First-principles data

K2ScF5 (#123) / r²SCAN (remark: doubtful) / electron effective mass m*: 3.62 m0
MgAu2Sn (#63) / r²SCAN / interband imaginary permittivity ε″ at 0.5 eV: 108 / interband imaginary permittivity ε″ at 0.75 eV: 93 / interband imaginary permittivity ε″ at 1 eV: 77 / interband imaginary permittivity ε″ at 1.25 eV: 46 / interband imaginary permittivity ε″ at 1.5 eV: 33 / interband imaginary permittivity ε″ at 2 eV: 17
Ge13C (#119), (001) biaxial strain, ε = -1% / GFN1-xTB (tight binding) / calculated Eg: 0.0 eV
MgCd3Te2Se2 (#35) / r²SCAN / electron effective mass m*: 0.13 m0
sinoite (Si2N2O), B–Al defect pair (B_Si–Al_Si) / HSE06 / net spin moment at charge +1: 3 Bohr magnetons / net spin moment at charge 0: 2 Bohr magnetons / net spin moment at charge -1: 1 Bohr magnetons / net spin moment at charge -2: 0 Bohr magnetons
BaBiAsO6 (#149) / r²SCAN (remark: without LO-TO splitting) / ω_max(Γ): 658 cm-1
α-Zn3(BO3)(PO4), p-type transport / r2SCAN+SOC / S (300 K, doping 1e+18 cm⁻³): 687 μV K⁻¹ / S (300 K, doping 1e+19 cm⁻³): 489 μV K⁻¹ / S (300 K, doping 1e+20 cm⁻³): 294 μV K⁻¹ / S (300 K, doping 1e+21 cm⁻³): 112 μV K⁻¹
MgAgAl (Cmcm) / r²SCAN / shear modulus of elasticity: 38 GPa / elastic modulus: 99 GPa
La2B4O9 (#2) / r²SCAN / specific isochoric heat capacity cv at T = 298 K: 0.469 J/g·K
Pm-3m LaAlO3(110) on F-43m InP(110) / r2SCAN+rVV10 / work of separation: 0.55 J m⁻² / shortest nearest-neighbor distance across the interface: 2.15 Å / interfacial dipole: -0.21 eV
Mn2OsAl3 (#123) / HSE06 (remark: doubtful) / stiffness matrix element C44: 120.3 GPa / VRH Poisson's ratio: 0.197 / longitudinal wave velocity of the polycrystalline aggregate: 5.764 km/s / polycrystalline shear wave velocity: 3.542 km/s / Debye temperature from elastic constants: 476.0 K
AgBr(110)/SrAu2O4(110) interface / r2SCAN+rVV10 / work of separation: 1.37 J m⁻² / shortest nearest-neighbor distance across the interface: 2.06 Å / interfacial dipole: 0.715 eV
FrHgCu2S2 (#12), in the unit cell of FrAuCu2S2 / PBEsol / calculated Eg: 0.0 eV
BaAl2(P2O7)2 (#2), H interstitial (H_i) / r2SCAN with HSE06 band edges / E(+/-) - E_VBM: 4.24 eV / E_CBM - E(+/-): 3.24 eV
CaAl4S7 (#31) / r²SCAN / incompressibility K: 23.5 GPa
NaCrHfTe4 (#8), ferromagnetic order / r²SCAN / cell length a: 15.77 Å / unit-cell parameter b: 4.059 Å / lattice parameter c: 6.917 Å / ρ: 5.770 g/cc / mean nearest-neighbour distance: 2.855 Å / interaxial angle β in the conventional cell: 96.81 deg